orthorhombic Fe5B2 [Cmmm, no. 65], u: 5.6, double counting: fixed, bands: pbesol, kelvin: 600 by PBEsol+DMFT at 600 K with U = 5.6 eV and a fixed double counting => magnetic-ion share of the DMFT DOS at the gap edge where that share is smaller (0 if gapless or if a wide band sets the gap) 0.00 %
MnNiSi [Pnma] by DFT-r2SCAN => bulk modulus 157 GPa